Calculated properties

[PBE+D3] zinc blende AlAs (F-43m): bulk modulus = 73 GPa [measured: bulk modulus 77 GPa (zincblende)]
[r2SCAN meta-GGA] W2Ge (Cmcm): net magnetic moment = 0.00 μB per atom
[r2SCAN meta-GGA] Co1 Pd2 Sc3 (P4/mmm): formation energy = -0.72 eV per atom
[r2SCAN+U] F6 Mn1 Mo1 (R-3): energy above hull = 0.0 meV/atom, density = 3.90 g/cm³
[a learned potential] Si0.4La0.37Al0.23O1.236N0.309 glass: density = 4.312 g/cm³, number density = 71.111 atoms/nm³, mean coordination of the cations = 5.209
[r2SCAN+rVV10] Pb2 S1 Te1 (R-3m): mean electron effective mass = 0.18 electron masses
[r2SCAN meta-GGA] NaBiPd2F8 (I422): electron density of states mass = 2.8 m_e, effective density of conduction states at 300 K = 1.2e+20 per cm³, distance to the next conduction band = 0.00 eV, hole mass = 10 m_e, hole density of states mass = 14 m_e, effective density of valence states at 300 K = 1.3e+21 per cm³
[r2SCAN+rVV10] K3 La3 S8 Zr1 (R-3m): electron mass (in the ab plane) = 0.65 m_e, electron mass (along c) = 2.0 m_e
[r2SCAN meta-GGA] Yb2Ge2O7 (Fd-3m): bulk modulus = 221 GPa
[r2SCAN+rVV10] Sb2Te (0001) (P-3m1)/As2Te3 (001) (C2/m) interface (remark: this method failed a lab check: work of separation): work of separation = 0.385 J/m²
[r2SCAN+U] CuNiF4 (P21/c), at 300 K: lattice thermal conductivity = 6.3 W/(m K), isotopically pure lattice thermal conductivity = 6.3 W/(m K), lattice thermal conductivity in 100 nm grains = 5.0 W/(m K), lattice thermal diffusivity = 2.0 mm²/s, isochoric heat capacity = 3.13 MJ/(m³ K), heat capacity weighted anharmonic linewidth percent of frequency = 2.4
[r2SCAN meta-GGA] Au1 In1 Te2 (I-42m): hole mass (harmonic mean over directions) = 0.436 m_e
[HSE06 with spin–orbit coupling] Y4C7 (P21/c): undoped Seebeck coefficient (best conducting, 600 K) = -296 μV/K, undoped Seebeck coefficient (best conducting, 900 K) = -194 μV/K, undoped Seebeck coefficient (second, 600 K) = 439 μV/K, undoped Seebeck coefficient (second, 900 K) = 182 μV/K, undoped Seebeck coefficient (third, 600 K) = 138 μV/K
[r2SCAN meta-GGA] β-Ga2O3 (-201)/Be5Au interface: interface energy = -4.34 J/m²
[r2SCAN meta-GGA] B1 Ba1 Li1 O3 (C2/m) (remark: doubtful: two programs disagree under PBEsol): hole mass (harmonic mean over directions) = 3.066 m_e
[r2SCAN meta-GGA] Al5 Sr1 (P6/mmm): density = 2.99 g/cm³, energy above competing phases = 63 meV/atom, cohesive energy = 3.45 eV/atom, states at Fermi level = 0.40 per eV per atom